First-principles data

NiRhAs in P4/nmm, (111) surface, slab: large by BEEF-vdW, on RPBE's structures → BEEF-vdW hydrogen adsorption energy E_ads -0.50 eV, BEEF-vdW sulfur adsorption energy E_ads -1.67 eV, hydrogen adsorption energy minus sulfur adsorption energy with the BEEF-vdW functional 1.17 eV